According to DFT (PBEsol), Cd4SiGe3N8 (space group P-4, tetragonal) has a cell volume of 203.1 Å³ and a number of atoms in the cell of 16.
According to DFT (PBE), L12 LaPd3 (space group Pm-3m, cubic) has a cell volume (4 atoms) of 75.72 Å³.